Simulation summary

| compound | symmetry | theory | remark | result |
|---|---|---|---|---|
| monoclinic Ca8Mg2Rh | C2/m | GGA-PBEsol | - | volume of the conventional unit cell 714.3 Å³; number of atoms in the cell 22; volume per atom 32.47 Å³ |
| trigonal SrLaAu2Sb2 | P-3m1 | GGA-PBEsol | - | volume of the unit cell (Z = 1) 160.7 Å³ |
| MgTe | I4/m | SevenNet-l3i5 (machine-learned potential) | - | cell volume V 514.7 Å³; number of atoms in the cell 16 |
| orthorhombic LiPr2Ir2 | Immm | r²SCAN | - | cell volume 215.4 Å³; number of formula units Z 2 |
| rhombohedral Ge2Po2Te3 | R-3m | r²SCAN+D4 | - | unit-cell volume (hexagonal axes) 655.2 Å³; number of atoms in the cell 21 |
| monoclinic C4H3RuO4P | Cc | HSE06+D3 | - | unit cell volume (52 atoms) 772.6 Å³ |
| monoclinic CoCuGa | P2/m | r²SCAN | - | volume of the conventional unit cell (24 atoms) 279.6 Å³ |
| RbAlS2 | C2/c | GGA-PBEsol | - | unit cell volume 442.1 Å³; number of atoms in the cell 16 |
| TiCuGa | P-62m | GGA-PBEsol | - | unit cell volume 127.6 Å³; number of atoms in the cell 9 |
| tetragonal MgZr2Au3 | P4/mmm | r²SCAN | - | unit cell volume (Z = 1) 113.0 Å³; volume per atom 18.83 Å³ |
| orthorhombic Sr2ZnSi | Amm2 | LDA | - | unit cell volume (Z = 2) 220.7 Å³; volume per atom 27.59 Å³ |
| trigonal HgMgSe2 | P3m1 | PBE+D3 | - | cell volume V 110.3 Å³; number of formula units Z 1 |
| tetragonal Y2Pd4Pt2B | P4/mmm | r²SCAN | - | unit cell volume (Z = 1) 147.2 Å³; volume per atom 16.35 Å³ |
| trigonal NaCaInF6 | P3 | vdW-DF-cx | - | unit cell volume 106.2 Å³; number of formula units Z 1; volume per atom 11.79 Å³ |
| monoclinic Pd5Te2 | C2/m | r²SCAN | - | unit cell volume (28 atoms) 490.3 Å³ |
| monoclinic PdAu | C2/m | MS-PBEl | - | unit cell volume (Z = 4) 126.8 Å³ |
| Ag5Cu3 | Pmm2 | MACE-MPA-0 (machine-learned potential) | - | unit-cell volume 126.9 Å³; number of atoms in the cell 8 |
| cubic Ti4C3N | Pm-3m | PW91 | - | cell volume V 80.00 Å³; number of atoms in the cell 8 |
| rhombohedral RbNaBr2 | R-3m | r²SCAN | - | cell volume V (hexagonal axes, 12 atoms) 399.6 Å³; volume per atom 33.30 Å³ |
| KMgAlF6 | P4mm | r²SCAN | - | unit cell volume (9 atoms) 118.2 Å³ |
| KSrNbVO6 | I4122 | r²SCAN | - | cell volume 970.4 Å³; number of atoms in the cell 80; volume per atom 12.13 Å³ |
| trigonal TiW3Al2C2 | P3m1 | PET-OMat-S (machine-learned potential) | - | unit cell volume 108.0 Å³; number of atoms in the cell 8 |
| KNiCrF6 | Imma | r²SCAN+U | - | unit cell volume 529.2 Å³; number of atoms in the cell 36; volume per atom 14.70 Å³ |
| Ba2SrZr3O9 | Amm2 | rigid-ion Morse (force field) | doubtful | unit cell volume 439.3 Å³; number of formula units Z 2 |